Simulation summary

PBEsol gives keatite (silicon(IV) oxide) a conventional cell volume (36 atoms) of 516.3 Å³.